First-principles data

PBEsol predicts that Hf3Co6AlIn2 (Immm) has a conventional cell volume of 339.5 Å³, a number of atoms in the cell of 24 and a volume per atom of 14.15 Å³. r2SCAN predicts that orthorhombic In2Si (Cmcm) has a unit cell volume (12 atoms) of 326.9 Å³. LDA gives MgLa2SnO6 (R-3) a volume of the conventional unit cell (hexagonal axes) of 371.3 Å³ and a number of atoms in the cell of 30. PET-MAD (a learned potential that was trained on r2SCAN), at its own relaxed structure and not DFT's predicts that tetragonal ScAu2 (I4/mmm) has a unit cell volume of 110.5 Å³ and a number of formula units Z of 2. HSE06 gives tetragonal Pb4SnSe2Te3 (I4mm) a unit-cell volume (20 atoms) of 646.8 Å³. AM05 predicts that tetragonal VRuPd2 (P4/mmm) has a unit cell volume (Z = 1) of 54.68 Å³. HSE06 predicts that trigonal CaMg2N2 (P-3m1) has a cell volume V (Z = 1) of 65.20 Å³ and a volume per atom of 13.04 Å³. PBEsol predicts that Ti2AgAl3 (Cmmm) has a unit cell volume of 189.5 Å³ and a number of formula units Z of 2. r2SCAN+rVV10 gives orthorhombic In2SnO5 (Cmcm) a conventional cell volume of 449.3 Å³ and a number of atoms in the cell of 32. r2SCAN predicts that tetragonal Cu2IrMoRe2S8 (I-42m) has a unit cell volume of 1879 Å³ and a number of atoms in the cell of 112. r2SCAN predicts that monoclinic Co2O(PO4) (C2/c) has a unit cell volume (32 atoms) of 342.7 Å³. r2SCAN predicts that rhombohedral Sr2RhGa (R3m) has a unit cell volume (hexagonal axes) of 395.5 Å³ and a number of atoms in the cell of 12. r2SCAN gives rhombohedral LaPt2Cu (R-3m) a volume of the unit cell (hexagonal axes) of 661.3 Å³ and a number of formula units Z of 9. r2SCAN predicts that ScRuSn (P-62m) has a volume of the unit cell (9 atoms) of 166.9 Å³. r2SCAN gives tetragonal Mg3Hg2Se5 (I-4m2) a unit cell volume (20 atoms) of 551.1 Å³. HSE06 predicts that tetragonal Mg2TeSO8 (P-4m2) has a cell volume (Z = 1) of 271.2 Å³.